First-principles data

| Compound | Symmetry | Theory | Curie–Weiss temperature [K] | expt. |
|---|---|---|---|---|
| RbLiReCl6 | P-31c | r2SCAN+rVV10 | -19 | - |
| monoclinic Ba4Ir3O10 | P21/c | DFT-r2SCAN | 73 | Curie-Weiss temperature -766 K (single crystal, along a, fit 100-350 K) |